Computed values

compound	symmetry	case	functional	remark	result
amorphous nickel-aluminum-tantalum (63 at.% Ni, 29 at.% Al and 8 at.% Ta)	-	-	r2SCAN	a learned potential made the glass; some cells are partly ordered; this method failed its lab check	total thermal conductivity (100 K) 2.25 W/(m K); total thermal conductivity (150 K) 3.25 W/(m K); total thermal conductivity (200 K) 4.20 W/(m K); total thermal conductivity (250 K) 5.13 W/(m K); total thermal conductivity (400 K) 7.91 W/(m K); total thermal conductivity (500 K) 9.73 W/(m K)
Hf4NbSn3	I4/mcm	-	r2SCAN	-	interband ε2 (3 eV) 16; interband ε2 (5 eV) 10
NbW3	Fm-3m	-	r2SCAN	-	shear modulus 125 GPa; Young's modulus 327 GPa
barium indium ruthenium oxide Ba2InRuO6	P-3m1	Ba 3d5/2 photoelectron line	HSE06	-	binding energy from the valence band top 773.70 eV
potassium thallium cobalt fluoride K3TlCo2F9	P-3m1	-	r2SCAN+U	-	magnetic moment 0.00 μB/atom
In2O3	Ia-3	N migration by the interstitial mechanism, bixbyite, charge +3	HSE06	-	migration barrier (in all three dimensions) 1.04 eV
CdZnGe2Sb4	I-4	(101) surface	r2SCAN	-	surface energy 0.54 J/m2
Ca2V(HPO4)2(PO4)·H2O	C2/c	-	HSE06	-	sizes of the largest moments within atomic spheres (V) 1.55 μB